Computed values

a search for surface states (r²SCAN+rVV10) predicts that PbI<sub>2</sub> (lead diiodide) (space group No. 141) (remark: may differ on a face or cut of like energy) has a computed reach of empty surface states into the gap of 0.02 eV, a computed reach of filled surface states into the gap of 0.00 eV and a computed part of the gap that surface states fill of 0.02 eV.